Simulation summary

compound	symmetry	functional	result
Sr<sub>3</sub>Cd<sub>2</sub>As<sub>4</sub>	C2/m	r2SCAN+rVV10	magnetic moment 0.00 μB per formula unit
Li<sub>2</sub>SbAs	P2<sub>1</sub>/c	DFT-r2SCAN	magnetic moment per formula unit 0.00 μB
KTh<sub>2</sub>Se<sub>6</sub>	Immm	DFT-HSE06	total magnetic moment per formula unit 0.00 μB
CdCuVO<sub>4</sub>	Cm	DFT-PBEsol	magnetic moment 0.05 μB per formula unit